Computed values

We ran HSE06 + SOC on Mo₂Se₄Te₂W (space group No. 156) and found that its undoped conductivity over relaxation time (600 K) is 0.0094 ×10¹⁸ per Ω m s and its undoped conductivity over relaxation time (900 K) is 0.12 ×10¹⁸ per Ω m s.
We ran r2SCAN+rVV10 on Cs₅PaS₅ (space group No. 5) and found that its energy above hull is 5 meV/atom, its cohesive energy is 3.93 eV/atom, its density is 4.15 g/cm³ and its formation energy with spin-orbit coupling is -1.563 eV/atom.
When AlCaGa₂Zn (space group No. 119) (-1.5% biaxial strain in the (001) plane) is calculated with BEEF-vdW, the calculated band gap is 0.00 eV.
We ran r2SCAN+D3(BJ) on the (100) facet of ordered FrBr₀.₈I₀.₂ (space group No. 71) (5.2 Å film) and found that its surface ionization energy is 5.33 eV.
We ran r2SCAN+rVV10 shifted to the HSE06 gap on Ba₂ClN (space group No. 160) and found that its refractive index at long wavelengths is 2.21, its electronic permittivity is 4.90, its refractive index at 589 nm is 2.39, its birefringence at long wavelengths is 0.040, its birefringence at 589 nm is 0.030 and its onset of direct absorption at 1 per μm is 2.40 eV.
When Cl₄I₂O₆Pb₃ (space group No. 15) is calculated with r²SCAN, the gap slope with pressure is -98.6 meV/GPa, the calculated gap slope with log volume is 2.78 eV, the calculated least direct gap slope with log volume is 2.83 eV and the hydrostatic bulk modulus is 28.2 GPa.
When As₂CaS₄ (space group No. 1) is calculated with r2SCAN and r2SCAN+rVV10 (remark: signs depend on the cell's orientation), the electrons' part of the Pockels coefficient (r11) is 8.30 pm/V, the electrons' part of the Pockels coefficient (r33) is -3.17 pm/V, the electrons' part of the Pockels coefficient (r13) is -1.28 pm/V, the electrons' part of the Pockels coefficient (r31) is -1.05 pm/V, the electrons' part of the Pockels coefficient (r23) is 1.03 pm/V and the electrons' part of the Pockels coefficient (r22) is 2.59 pm/V.
We ran HSE06 on the B–Si complex (B_Si–Si_N) in β-N₄Si₃ (space group No. 176) (remark: B_Si–Si_N(0) can rearrange into a lower defect; B_Si–Si_N(-2) can rearrange into a lower defect; B_Si–Si_N can rearrange into a lower defect) and found that its transition level above valence band (0/-2) is 3.99 eV and its transition level below conduction band (0/-2) is 1.78 eV.
We ran PBEsol on Sr3NiO4 (space group R-3c) and found that its net moment is 0.25 μB/atom.
We ran r2SCAN+rVV10 on BiIIn₂Se₄ (space group No. 62) and found that its mean phonon frequency (Bi) is 76 cm-1, its mean phonon frequency (In) is 115 cm-1, its mean phonon frequency (Se) is 136 cm-1 and its mean phonon frequency (I) is 76 cm-1.
We ran HSE06 + SOC on electrons in Li₅N₄Re (space group No. 59) and found that its highest power factor over relaxation time (300 K) is 6.3 ×10¹⁰ W/(m K² s), its highest power factor over relaxation time (600 K) is 18 ×10¹⁰ W/(m K² s) and its highest power factor over relaxation time (900 K) is 27 ×10¹⁰ W/(m K² s).
When AlO₈TlW₂ (space group No. 164) is calculated with r²SCAN, the energy above hull is 18 meV/atom, the cohesive energy is 6.06 eV/atom, the density is 6.07 g/cm³ and the formation energy with spin-orbit coupling is -2.339 eV/atom.
When InSbS₃(001) [Pnma]/Pr₂O₃(110) [Ia3̄] is calculated with r2SCAN+rVV10, the work of separation is 0.56 J/m², the shortest distance across is 1.99 Å and the interface dipole is 1.72 eV.
We ran r²SCAN on SiSr₂Zn₇ (space group No. 115) and found that its wavelength (dip in reflectance) is 440 nm and its reflectance (dip in reflectance) is 49 %.
When F₆KMoSr (space group No. 163) is calculated with r2SCAN+U, the site moments (Mo) is 1.76 μB and the site moments (F) is 0.03 μB.
When Tl2FeVF6 (space group I4/mmm) is calculated with r2SCAN+U, the calculated least direct gap is 1.49 eV and the calculated band gap with spin-orbit coupling is 1.30 eV.